Computed values

HfMo$_2$ (space group Fd-3m), (100) facet, a half layer of Mo termination above Hf by r2SCAN -> E$_{surf}$ 2.9 J/m²
TiVCr (space group Imma) by r2SCAN (remark: metallic, and in good metals electrons carry most of the heat) -> bulk modulus divided by modulus of rigidity 4.43, longitudinal wave speed c$_L$ 6.30 km s⁻¹, transverse wave speed c$_T$ 2.62 km s⁻¹, average sound velocity 2.97 km s⁻¹, Debye temperature 367 K, κ$_{min}$ 1.1 W/mK
Ag$_3$CoF$_6$ (space group P2$_1$/c) by HSE06 -> optical permittivity ε$_{opt}$ 3.13, index of refraction (n) 1.77, linear birefringence 0.061, reflectivity below the band gap 0.077, electronic polarizability volume 13.5 Å³ per formula unit
CaY2Rh2 (space group P4/mbm) by r2SCAN -> theoretical energy gap 0.0 eV